DFT results

Fe(CO3)2 [P-3]
functional: r²SCAN+U+rVV10
volume scaling exponent of the magnetic moment: 0.17
bulk modulus (K): 37.3 GPa

AlCaB3O7 [Cmme, orthorhombic], electron carriers
functional: r²SCAN + spin-orbit coupling
maximum PF/τ at 300 K: 4.1 ×10¹⁰ W/(m K² s)
maximum PF/τ at 600 K: 12 ×10¹⁰ W/(m K² s)
maximum PF/τ at 900 K: 23 ×10¹⁰ W/(m K² s)